DFT results

PET-OMAD-S (machine-learned potential) predicts that LaPbSn2 [P4/mmm] has a unit cell volume (4 atoms) of 110.4 Å³.
r2SCAN meta-GGA gives TaNbAu2 [P4mm] a unit cell volume of 70.64 Å³ and a number of formula units Z of 1.
r²SCAN+rVV10 predicts that CoGaSn [F-43m] has a unit cell volume (12 atoms) of 200.8 Å³.
r2SCAN meta-GGA gives CuAgSn [R-3m] a unit cell volume (hexagonal axes) of 347.4 Å³ and a number of formula units Z of 6.
DFT (PBEsol) gives Cl2InLi [P4/mmm] a unit cell volume of 85.11 Å³ and a number of atoms in the cell of 4.
PET-OMAD-S (machine-learned potential) gives MoO9W2 [P-3m1] a unit cell volume (12 atoms) of 164.8 Å³.
PET-OMAD-S (machine-learned potential) predicts that RhSc [R-3m] has a unit cell volume (hexagonal axes) of 96.76 Å³, a number of atoms in the cell of 6 and a volume per atom of 16.13 Å³.
DFT-LDA gives hexagonal tripotassium bismuthide [P63/mmc] a unit cell volume of 328.3 Å³ and a number of formula units Z of 2.
DFT (PBEsol) gives C5Co2NZr6 [Pmmm] a unit cell volume (14 atoms) of 176.7 Å³.
r2SCAN meta-GGA gives NbW6Mo5 [Immm] a unit cell volume of 382.5 Å³, a number of atoms in the cell of 24 and a volume per atom of 15.94 Å³.
r²SCAN+rVV10 gives gadolinium oxynitrate (GdO(NO3)) [Cmme] a unit cell volume of 313.9 Å³ and a number of atoms in the cell of 24.
DFT-LDA predicts that Ag2NaPS4 [I-42m] has a unit cell volume of 334.2 Å³, a number of formula units Z of 2 and a volume per atom of 20.89 Å³.
r²SCAN+D3(BJ)-ATM predicts that C16H12N8Te2 [P-1] has a unit cell volume (38 atoms) of 431.1 Å³.
PBE+U gives CoMgMn4O8 [F222] a unit cell volume of 632.8 Å³ and a number of atoms in the cell of 56.
PET-MAD-S 1.6 (machine-learned potential) gives CHfNbSn [P-6m2] a unit cell volume of 132.7 Å³ and a number of formula units Z of 2.
MACE-MPA-0 (machine-learned potential) predicts that Cd5S3Se3Zn [R3] has a unit cell volume (hexagonal axes) of 973.1 Å³ and a number of formula units Z of 3.
r2SCAN meta-GGA predicts that Ge4SiO4TeSe5 [C2221] has a unit cell volume (60 atoms) of 1757 Å³.
revTPSS predicts that Ti2BN [Pmmm] has a unit cell volume of 159.7 Å³ and a number of atoms in the cell of 16.
r²SCAN+D3(BJ)-ATM predicts that NbS2Te2W [Cm] has a unit cell volume (24 atoms) of 547.9 Å³.
PET-OMat-S (machine-learned potential) gives WNi2 [Immm] a unit cell volume of 74.38 Å³ and a number of atoms in the cell of 6.
DFT-LDA gives InNi5P [P4/mmm] a unit cell volume of 81.91 Å³, a number of formula units Z of 1 and a volume per atom of 11.70 Å³.
r²SCAN+U gives B4BaMn3O12 [R32] a unit cell volume (hexagonal axes, Z = 3) of 626.4 Å³.
r2SCAN meta-GGA predicts that Al2PY4 [C2/m] has a unit cell volume of 364.7 Å³, a number of formula units Z of 2 and a volume per atom of 26.05 Å³.
MACE-MPA-0 (machine-learned potential) predicts that Hf2TaWSi2 [Pmn21] has a unit cell volume of 203.6 Å³ and a number of formula units Z of 2.